When HfCuAl2 (space group Cmcm, no. 63) is calculated with r²SCAN, the E_above_hull is 71 meV/atom, the energy of cohesion is 4.74 eV per atom, the Fermi-level density of states is 0.64 per eV per atom, the bare electronic specific heat coefficient γ is 6.00 mJ/(mol K²), the crystallographic density Dx is 7.74 g/cm3 and the formation energy per atom including spin-orbit coupling is -0.380 eV per atom.
We ran r²SCAN on SnMo6Se8 Chevrel phase and found that its E_above_hull is 28 meV/atom, its energy of cohesion is 4.39 eV per atom, its Fermi-level density of states is 0.45 per eV per atom, its bare electronic specific heat coefficient γ is 15.9 mJ/(mol K²), its crystallographic density Dx is 6.89 g/cm3 and its formation energy per atom including spin-orbit coupling is -0.568 eV per atom.
We ran r²SCAN on Sr2Mg2Ag (space group C2/c, no. 15) and found that its E_above_hull is 65 meV/atom, its energy of cohesion is 2.09 eV per atom, its Fermi-level density of states is 0.69 per eV per atom, its bare electronic specific heat coefficient γ is 8.20 mJ/(mol K²) and its crystallographic density Dx is 3.45 g/cm3.
When KNd2NbO6 (space group C2/m) is calculated with r²SCAN, the 50 K vibrational entropy is 15 J/(mol K), the 100 K vibrational entropy is 60 J/(mol K), the 200 K vibrational entropy is 150 J/(mol K), the 298 K vibrational entropy is 224 J/(mol K), the 600 K vibrational entropy is 378 J/(mol K) and the 1000 K vibrational entropy is 500 J/(mol K).
We ran r²SCAN on HfPt2 (space group Cmcm, no. 63) and found that its E_above_hull is 62 meV/atom, its energy of cohesion is 7.02 eV per atom, its Fermi-level density of states is 0.56 per eV per atom, its bare electronic specific heat coefficient γ is 3.96 mJ/(mol K²), its crystallographic density Dx is 18.32 g/cm3 and its formation energy per atom including spin-orbit coupling is -1.090 eV per atom.
We ran r2SCAN+U on SrCo2Fe(PO4)3 (space group Imma, no. 74) and found that its 50 K vibrational entropy is 17 J/(mol K), its 100 K vibrational entropy is 72 J/(mol K), its 200 K vibrational entropy is 203 J/(mol K), its 298 K vibrational entropy is 317 J/(mol K), its 600 K vibrational entropy is 576 J/(mol K) and its 1000 K vibrational entropy is 798 J/(mol K).
When BiZn8Sc15O32 (space group R-3m, no. 166) is calculated with r2SCAN, harmonic, the ω_upper/ω_lower of the lowest phonon gap (r2SCAN, 1 if none) is 1.05, the ZPVE (r²SCAN) is 64.3 meV/atom and the r2SCAN vibrational entropy at 298 K is 1030 J/(mol K).
When TlCuSbSe3 (space group P21/m, no. 11) is calculated with r2SCAN+rVV10, the E_above_hull is 28 meV/atom, the energy of cohesion is 3.19 eV per atom, the Fermi-level density of states is 0.40 per eV per atom, the bare electronic specific heat coefficient γ is 5.64 mJ/(mol K²), the crystallographic density Dx is 6.75 g/cm3 and the formation energy per atom including spin-orbit coupling is -0.269 eV per atom.
We ran r2SCAN+U on Sr3CaMnO6 (space group R-3c, no. 167) and found that its heat capacity at 50 K and constant volume is 32 J/(mol K), its heat capacity at 100 K and constant volume is 97 J/(mol K), its heat capacity at 200 K and constant volume is 185 J/(mol K), its heat capacity at 298 K and constant volume is 224 J/(mol K), its heat capacity at 600 K and constant volume is 261 J/(mol K) and its heat capacity at 1000 K and constant volume is 270 J/(mol K).
When Ba2HfTe2S2 (space group I4/mmm, no. 139) is calculated with r2SCAN+rVV10, the 50 K vibrational entropy is 50.4 J/(mol K), the 100 K vibrational entropy is 126.7 J/(mol K), the 200 K vibrational entropy is 228.9 J/(mol K), the 298 K vibrational entropy is 294.7 J/(mol K), the 600 K vibrational entropy is 413.7 J/(mol K) and the 1000 K vibrational entropy is 502.6 J/(mol K).
We ran r²SCAN on Mg2Pd3O8 (space group C2/m, no. 12) and found that its 50 K vibrational entropy is 9 J/(mol K), its 100 K vibrational entropy is 38 J/(mol K), its 200 K vibrational entropy is 120 J/(mol K), its 298 K vibrational entropy is 202 J/(mol K), its 600 K vibrational entropy is 390 J/(mol K) and its 1000 K vibrational entropy is 546 J/(mol K).
We ran r²SCAN on Sc3S (space group Cmcm, no. 63) and found that its 300 K volume is 20.26 Å³ per atom, its density at 300 K is 3.42 g/cm3, its static bulk modulus is 73 GPa, its modulus of hydrostatic compression at a temperature of 0 K is 71 GPa, its modulus of hydrostatic compression at a temperature of 300 K is 69 GPa and its constant-pressure heat capacity at 300 K is 95.6 J/(mol K).
We ran r²SCAN on W3NiP4 (space group Pm, no. 6) and found that its E_above_hull is 103 meV/atom, its energy of cohesion is 5.63 eV per atom, its Fermi-level density of states is 0.59 per eV per atom, its bare electronic specific heat coefficient γ is 11.12 mJ/(mol K²), its crystallographic density Dx is 10.83 g/cm3 and its formation energy per atom including spin-orbit coupling is -0.347 eV per atom.
We ran GGA-PBEsol on GeSn3O8 (space group Pmmm) and found that its min. optical phonon freq. at Γ (imag. as negative) is 84.46 cm⁻¹, its linear CTE α_avg (300 K) is 4.120 10⁻⁶/K, its thermodynamic Grüneisen parameter γth at 300 K is 0.892, its constant-pressure heat capacity at 300 K is 224.8 J/(mol K) and its S(298.15 K) is 219.4 J/(mol K).
We ran r2SCAN+rVV10 on PdSiSeS2 (space group C2/m) and found that its heat capacity at 50 K and constant volume is 27.0 J/(mol K), its heat capacity at 100 K and constant volume is 59.0 J/(mol K), its heat capacity at 200 K and constant volume is 94.0 J/(mol K), its heat capacity at 298 K and constant volume is 108.0 J/(mol K), its heat capacity at 600 K and constant volume is 120.0 J/(mol K) and its heat capacity at 1000 K and constant volume is 123.0 J/(mol K).
We ran GGA-PBEsol on TiTaNb2 (space group Fm-3m, no. 225) and found that its min. optical phonon freq. at Γ (imag. as negative) is 127.3 cm⁻¹, its linear CTE α_avg (300 K) is 8.204 10⁻⁶/K, its thermodynamic Grüneisen parameter γth at 300 K is 1.716, its constant-pressure heat capacity at 300 K is 101.96 J/(mol K) and its S(298.15 K) is 155.60 J/(mol K).